We ran PBEsol on NaMgBiI6 (space group #149) and found that its cell volume V is 347.1 Å³ and its number of atoms in the cell is 9.

We ran PET-OMat-S (machine-learned potential) on Mo3SiC4 (space group #215) and found that its cell volume V is 98.69 Å³, its number of formula units Z is 1 and its volume per atom is 12.34 Å³.

We ran vdW-DF3-opt2 on Ru2As3Bi (space group #6) and found that its cell volume V is 112.8 Å³ and its number of atoms in the cell is 6.

We ran PBEsol on Mg3Cd2ZnTe6 (space group #115) and found that its cell volume V is 390.4 Å³ and its number of atoms in the cell is 12.